{"compound": "Sn6PTe3S2", "space_group": "C2/m", "system": "119Sn nuclear gamma resonance (NGR) spectrum", "method": "r2SCAN+rVV10", "average Mössbauer isomer shift (IS) referenced to CaSnO3 or SnO2 [mm/s]": 3.35}